Simulation summary

With r2SCAN+rVV10, we obtain for P63mc MgTe(10-10) on Fd-3m C(111) a shortest interatomic distance across the interface of 2.13 Å.
With r2SCAN meta-GGA, we obtain for L10 TiIr (uniaxial strain ε = +0.8% along [110]) a density of states within about 0.2 eV of the Fermi energy of 0.884 states/eV per atom, a Fermi velocity averaged over the Fermi surface of 4.467 10⁵ m/s, a strain energy per atom of 0.656 meV/atom and a uniaxial stress σ (positive in tension) of 1.505 GPa.
Calculations on RbVH2Cl8 (P-1) with r2SCAN+rVV10 yield an average volume per atom of 22.7 Å3/atom.
With r2SCAN shifted to the HSE06 gap, we obtain for RaWN3 (C2/m) a principal refractive index at 589 nm (axis inclined 27° to c) of 2.71, a n_b(589 nm) of 3.04 and a refractive index at 589 nm in a direction 12° from the a axis of 4.07.
Calculations on Ba5Ga2Sb (I4/mcm) with r2SCAN meta-GGA yield a d(log moment)/d(log volume) of 0.58 and a bulk modulus of elasticity of 23.0 GPa.
With r2SCAN+rVV10, we obtain for ZrCl (R-3m) a CIE L* of 66, a redness (a*) of -1, a CIELAB b* (+ yellow, − blue) of -6 and a chroma (C*_ab) of 6.
Calculations on UAl3 (Pm-3m) with DFT (PBEsol) (remark: not the ground state) yield a density of states within about 0.4 eV of the Fermi energy of 1.577 states/eV per atom, a spin polarization near E_F of 45.37 % and a maximum local spin moment of 1.732 Bohr magnetons.
Calculations on a (010) slab of SrNiF4 (Cmc21) (thickness t = 7.2 Å) with HISS (remark: not the ground state) yield a surface IP of 8.70 eV.
Calculations on MgRhCuGa (F-43m) with optB88-vdW yield a frequency of the lowest Γ-point optical mode (negative values denote imaginary frequencies) of 120.2 cm⁻¹.
Calculations on In3GaSe2S2 (R3m) with r2SCAN+D3(BJ)-ATM yield an average electron effective mass of 0.15 m₀.
With GAM, we obtain for a neutral Pd-on-Mg antisite defect (PdMg) (next to 2 Ca, 9 Mg and 1 Pd) in CaMg11Pd (P-1) (calculated in a cell of 26 atoms) a density of states within about 0.4 eV of the Fermi energy of 0.482 states/eV per atom.
Calculations on kagome-staircase Ni3V2O8 with PBE+U yield a C33 of 204 GPa, a C44 of 57.5 GPa and a C66 of 56.7 GPa.
With DD-RSH-CAM, we obtain for a vacancy on the Sr sublattice (VSr) in SrCa3Hf4O12 (Pm) (remark: further charges may be stable) a (4+/3+) transition level above the valence band of 0.98 eV, a (4+/3+) transition level below the conduction band of 6.53 eV, a (3+/2+) triple donor level above the valence band of 1.28 eV, a (3+/2+) triple donor level below the conduction band of 6.24 eV, a (2+/−) transition level above the valence band of 1.99 eV and a (2+/−) transition level below the conduction band of 5.52 eV.
Calculations on Ba6In2O (P21/c) with Boltzmann equation in r2SCAN (remark: without scattering by electrons or spins; metallic, and in good metals electrons carry most of the heat; the lattice part leaves out scattering by electrons, so may be too high) yield a κ_L,max/κ_L,min at 300 K (r2SCAN, BTE) of 1.11, a r2SCAN BTE phonon thermal conductivity κ_ph in the direction of poorest heat conduction at 300 K of 0.32 W/mK and a r2SCAN direction-averaged lattice thermal conductivity κ_L at 300 K of 0.338 W/mK.
With r2SCAN+SOC, we obtain for NbFe4Cu (F-43m) a μ₀M_spin of 1.15 T.
Calculations on MgFeAs (P4/nmm) (double counting: fixed, bands: pbesol, kelvin: 600) with PBEsol+DMFT at 600 K with a fixed double counting, paramagnetic yield a gap in the paramagnetic DMFT spectral function of 0.0 eV, a DMFT quasiparticle mass enhancement m*/m_b of 1.46, a Sommerfeld coefficient γ per formula unit from DMFT of 9.3 mJ/(mol K²), a max. long-lived local moment m_z (DMFT, PM phase) of 0.42 Bohr magnetons and a largest equal-time local moment along one axis in DMFT of 1.74 Bohr magnetons.
With HSEsol, we obtain for EuB6 (Pm-3m) an isotropic shear modulus of 117 GPa, an aggregate Young's modulus of 282 GPa, an aggregate Poisson's ratio of 0.204, a C11 of 459 GPa, a C12 of 9.4 GPa and a C13 of 9.4 GPa. As measured, it has a C11 of 415 GPa (single crystal, 200 K, ultrasonic) and a C12 of 42 GPa (single crystal, 200 K, ultrasonic).
Calculations on a (10-10) slab of Pb6STe5 (P-3m1) (thickness t = 3.9 Å) with optPBE-vdW yield a computed energy gap of 0.36 eV.
With HSE06 hybrid DFT, we obtain for Y5O4F7 (Aea2) a computed energy gap of 6.98 eV.
With HSE06 hybrid DFT, we obtain for NaLiMnO3 (C2/m) a computed energy gap of 3.65 eV.
Calculations on MnPdNi (C2/m) with GAM yield a total magnetic moment per atom of 1.62 Bohr magnetons per atom.
With r2SCANh+SOC, we obtain for BaSrC4 (P-1) (remark: doubtful: it includes the strain energy of another functional's geometry) an E_mix (ref. BaC2 and SrC2, both C2/c) of 1.063 meV/atom.
With r2SCAN+U, we obtain for CoV2O6·2H2O (Pnma) a 1s-projected electron count per H site in the occupied bands of 0.3 and an occupied H 1s band centre relative to the VBM of -7.67 eV.
Calculations on CaVO2 (I41/amd) with r2SCAN meta-GGA yield a largest local moment of 2.15 Bohr magnetons, a magnetization of 0.00 T and an E(lowest non-FM order) − E(FM) of -146 meV per magnetic atom.
With r2SCAN meta-GGA, we obtain for TiSiC2 (P-4m2) (uniaxial strain ε = -1.5% along [110]) an average volume per atom of 11.7 Å3/atom.
With HSE06 with r2SCAN's spin-orbit shift, we obtain for a GaSe/WSeTe van der Waals heterostructure a computed band gap of the bottom layer of 1.493 eV and a computed band gap of the top layer of 2.983 eV.
Calculations on C7H8CuN4S2 (P-1) with r2SCAN+rVV10 yield a spacing between the uppermost valence band and the next one of like spin of 0.02 eV.
With r2SCAN+SOC, we obtain for holes in Hg2ZnS3 (Cmc21) (remark: The undoped crystal's own electrons and holes change the coefficient by 10 μV/K or more up to 10¹⁸ per cm³ at 600 K and up to 10¹⁹ at 900 K, and the second set's often at heavier doping and lower temperature too. Those values, of which some even have their sign reversed, hang on the gap, and on giving electrons and holes the same relaxation time. r2SCAN usually makes a gap too narrow. HSE06 gives these bands a gap of 1.25 eV) a thermopower S with 1e+18 carriers/cm³ at 900 K of -44 μV/K, a thermopower S with 1e+19 carriers/cm³ at 900 K of 475 μV/K, a thermopower S with 1e+20 carriers/cm³ at 900 K of 312 μV/K and a thermopower S with 1e+21 carriers/cm³ at 900 K of 140 μV/K.
Calculations on C6H3F3 (C2/c) (under 1 GPa) with MN12-SX yield a computed energy gap of 5.52 eV.
With r2SCAN+rVV10 with HSE06 band edges, we obtain for a Ca-on-Ag antisite defect (CaAg) in CaAgBi (P63mc) (growth conditions giving the lowest defect formation energy) a defect formation energy of the +1 charge state for E_F at the valence band edge of 1.43 eV, a defect formation energy of the 0 charge state for E_F at the valence band edge of 1.55 eV and a defect formation energy of the -1 charge state for E_F at the valence band edge of 2.46 eV.
With r2SCAN meta-GGA, we obtain for Ba2Cu3As4 (Ibam) a maximum ρλ over the transport axes of 45.3 ×10⁻¹⁶ Ω m².
With r2SCAN meta-GGA, we obtain for Ta2V11 (R-3m) a NN V–V separation of 2.31 Å and a shortest Ta–V bond length of 2.82 Å.